Calculated properties

compound, symmetry, functional, computed bandgap energy [eV]
tetragonal NbTaSi, I4/mmm, HSE06, 0.0